Simulation summary

formula, space group, method, powder d [pm/V], largest d with pump and harmonic polarised alike [pm/V], Miller ratio [pm/V]
C4H6O7Sr, P21, DFT-r2SCAN, 0.31, 0.51, 0.099